## hexagonal SmAgPb (P63mc, no. 186)
r2SCAN meta-GGA results
colour CIELAB (L*): 78
colour CIELAB (a*): 0.00
colour CIELAB (b*): 5
colour CIELAB (C*): 5

## ZrTaSb (I4/mmm)
r2SCAN meta-GGA results
colour CIELAB (L*): 78
colour CIELAB (a*): 1
colour CIELAB (b*): 4
colour CIELAB (C*): 4

## tetragonal La2Th (I4/mmm, no. 139)
r2SCAN meta-GGA results
colour CIELAB (L*): 89
colour CIELAB (a*): 0.00
colour CIELAB (b*): -1
colour CIELAB (C*): 1

## tetragonal Sr2AgAl4Si3 (P-4m2, no. 115)
r2SCAN meta-GGA results
colour CIELAB (L*): 79
colour CIELAB (a*): 0.00
colour CIELAB (b*): -2
colour CIELAB (C*): 2

## tetragonal UPS (P4/nmm, no. 129)
r2SCAN meta-GGA results
colour CIELAB (L*): 66
colour CIELAB (a*): 9
colour CIELAB (b*): 6
colour CIELAB (C*): 11

## orthorhombic Y6Pd5Zn (Cmmm, no. 65)
r2SCAN meta-GGA results
colour CIELAB (L*): 73
colour CIELAB (a*): 3
colour CIELAB (b*): 17
colour CIELAB (C*): 17

## cubic NiAuBi (F-43m, no. 216)
r2SCAN meta-GGA results
colour CIELAB (L*): 84
colour CIELAB (a*): -4
colour CIELAB (b*): 7
colour CIELAB (C*): 8

## tetragonal FeRu (P4/mmm, no. 123)
r2SCAN meta-GGA results
colour CIELAB (L*): 83
colour CIELAB (a*): 1
colour CIELAB (b*): 0.00
colour CIELAB (C*): 1

## Y3Mg3AgZn2 (P-62m)
r2SCAN meta-GGA results
colour CIELAB (L*): 85
colour CIELAB (a*): 2
colour CIELAB (b*): 10
colour CIELAB (C*): 10

## tetragonal La4Sn2C (I4/mmm, no. 139)
r2SCAN meta-GGA results
colour CIELAB (L*): 71
colour CIELAB (a*): -1
colour CIELAB (b*): 1
colour CIELAB (C*): 2

## trigonal Sc3CuGa2 (P-3m1, no. 164)
r2SCAN meta-GGA results
colour CIELAB (L*): 76
colour CIELAB (a*): 1
colour CIELAB (b*): 2
colour CIELAB (C*): 2

## monoclinic Sn6SeS5 (C2/m, no. 12)
r2SCAN+rVV10 results
colour CIELAB (L*): 80
colour CIELAB (a*): 0.00
colour CIELAB (b*): -3
colour CIELAB (C*): 3

## tetragonal Ag9Au2Sn (P4/mmm, no. 123)
r2SCAN meta-GGA results
colour CIELAB (L*): 93
colour CIELAB (a*): -2
colour CIELAB (b*): 7
colour CIELAB (C*): 7

## Ti2CrCoIr2Ga2 (P-4m2)
r2SCAN meta-GGA results
colour CIELAB (L*): 76
colour CIELAB (a*): 0.00
colour CIELAB (b*): -2
colour CIELAB (C*): 2

## orthorhombic K3Ga2As2 (Immm, no. 71)
r2SCAN+rVV10 results
colour CIELAB (L*): 60
colour CIELAB (a*): 0.00
colour CIELAB (b*): 1
colour CIELAB (C*): 1

## rhombohedral LaNiRu2Ga4 (R-3m, no. 166)
r2SCAN meta-GGA results
colour CIELAB (L*): 77
colour CIELAB (a*): -1
colour CIELAB (b*): 0.00
colour CIELAB (C*): 1

## rhombohedral Zr5As2Te4 (R-3m, no. 166)
r2SCAN+rVV10 results
colour CIELAB (L*): 75
colour CIELAB (a*): 1
colour CIELAB (b*): 3
colour CIELAB (C*): 3

## LaCu2As2O4Se2 (C2/m)
r2SCAN meta-GGA results
colour CIELAB (L*): 59
colour CIELAB (a*): 6
colour CIELAB (b*): 0.00
colour CIELAB (C*): 6

## tetragonal SrPt2ZnGa (I-4m2, no. 119)
r2SCAN meta-GGA results
colour CIELAB (L*): 77
colour CIELAB (a*): 6
colour CIELAB (b*): 2
colour CIELAB (C*): 6

## ZrRhIr (P63/mmc)
r2SCAN meta-GGA results
colour CIELAB (L*): 78
colour CIELAB (a*): -1
colour CIELAB (b*): -3
colour CIELAB (C*): 4

## tetragonal SmCuGa3 (I4mm, no. 107)
r2SCAN meta-GGA results
colour CIELAB (L*): 82
colour CIELAB (a*): -1
colour CIELAB (b*): 2
colour CIELAB (C*): 3

## quadruple perovskite YCu3Mn4O12
r2SCAN+U results
colour CIELAB (L*): 55
colour CIELAB (a*): 4
colour CIELAB (b*): -8
colour CIELAB (C*): 8

## Zr2PtGa2 (C2/m)
r2SCAN meta-GGA results
colour CIELAB (L*): 76
colour CIELAB (a*): 0.00
colour CIELAB (b*): 5
colour CIELAB (C*): 5

## tetragonal VW2Mo (P4/mmm, no. 123)
r2SCAN meta-GGA results
colour CIELAB (L*): 79
colour CIELAB (a*): 3
colour CIELAB (b*): 1
colour CIELAB (C*): 3